Computed values

We ran r2SCAN on Hf2TiZn (P4/mmm) and found that its V/N is 19.1 Å³ per atom.
We ran r2SCAN on Nd₄Rh₄Ge₃ (C2/c) and found that its ΔH_f is -0.95 eV atom⁻¹.
When Ca2Pt3CuSi4 (P-4m2) is calculated with r2SCAN, the λ is 0.55, the partial λ of the lowest three phonon branches relative to λ_tot is 36 %, the critical temperature for superconductivity is 1.3 K, the anisotropic superconducting transition temperature is 1.4 K, the McMillan T_c is 1.6 K and the Allen-Dynes superconducting critical temperature is 1.7 K.
When AsOF (Cc) is calculated with r2SCAN+rVV10 (remark: without LO-TO splitting), the highest Γ-point phonon frequency is 794 cm⁻¹.
We ran r2SCAN on 4H-AlN and found that its average on-site force constant of Al is 353 N/m and its average on-site force constant of N is 348 N/m.
When Sc₃SbO₇ (Cmcm) is calculated with r2SCAN, the calculated band gap is 3.95 eV.
We ran r2SCAN on cubic RbCdF3 (Pm-3m) and found that its static dielectric constant κ is 11.9.
When zirconium at the yttrium position in Y₂(CN₂)₃ (R-3c) (in equilibrium with the competing phases the host would decompose into) is calculated with r2SCAN with HSE06 band edges, the E_f(q = +1, E_F = E_VBM) is -1.21 eV, the E_f(q = 0, E_F = E_VBM) is 2.65 eV, the E_f(q = -1, E_F = E_VBM) is 6.80 eV, the E_f(q = -2, E_F = E_VBM) is 11.52 eV and the E_f(q = -3, E_F = E_VBM) is 16.55 eV.
When SnSb₂ (P4/nmm) is calculated with r2SCAN+rVV10, the median-to-maximum ratio of the plasma frequencies along the three principal axes is 0.76, the flat-surface absorptance averaged over the solar spectrum is 12 %, the visible light transmittance of a film 10 nm thick is 16 %, the plasmonic quality factor −ε_1/ε_2 at 633 nm is 2.18, the reflectance (633 nm) is 88 % and the variation of reflectance R with polarisation at 633 nm is 1 points.
When conduction electrons in SrHfO₃ (Imma) is calculated with HSE06+SOC, the maximum power factor per unit relaxation time (PF/τ) at 300 K is 5.1 ×10¹⁰ W/(m K² s), the maximum power factor per unit relaxation time (PF/τ) at 600 K is 22 ×10¹⁰ W/(m K² s) and the maximum power factor per unit relaxation time (PF/τ) at 900 K is 47 ×10¹⁰ W/(m K² s).
We ran PBEsol on Cu₂CaGeTe₄ (I-42m) and found that its ΔH_f is -0.34 eV atom⁻¹.
We ran r2SCAN on CrPt₂In (P4/mmm) (biaxial ε_∥ = -2.4%, (001) plane) and found that its strain perpendicular to the (001) plane is 2.729 %.